DFT results

With MACE-MPA-0 (machine-learned potential), we obtain for Cd2MgSe5Zn2 in R3m a cell volume V (hexagonal axes) of 808.0 Å³ and a number of formula units Z of 3. With GGA-PBEsol, we obtain for GaInSb2 in P3m1 a volume of the unit cell of 126.3 Å³, a number of formula units Z of 1 and a volume per atom of 31.59 Å³. With r²SCAN+rVV10, we obtain for BiPo2Tl in R-3m a cell volume V (hexagonal axes) of 439.1 Å³, a number of atoms in the cell of 12 and a volume per atom of 36.59 Å³. With revTPSS, we obtain for skutterudite iridium triarsenide a cell volume V of 612.2 Å³, a number of formula units Z of 8 and a volume per atom of 19.13 Å³. With SOGGA, we obtain for MoNbTa2W6 in Amm2 a unit-cell volume (Z = 2) of 320.9 Å³. Calculations on Mg2Ti2Zr in I4/mmm with GGA-PBEsol yield a volume of the unit cell of 198.5 Å³ and a number of formula units Z of 2. With r²SCAN, we obtain for Cs2Fe2O3Se in P63mc a unit cell volume (Z = 2) of 380.0 Å³ and a volume per atom of 23.75 Å³. With r²SCAN, we obtain for Cs8FeLa in P-3m1 a volume of the unit cell of 1719 Å³, a number of formula units Z of 2 and a volume per atom of 85.97 Å³.